## Sr2GaTaO6 (space group Fm-3m)
PET-OMat-S (machine-learned potential) results
unit cell volume: 508.8 Å³
number of formula units Z: 4